Simulation summary

AlMo [C2/m] was studied in HSE06, where its unit cell volume (Z = 6) equals 181.0 Å³.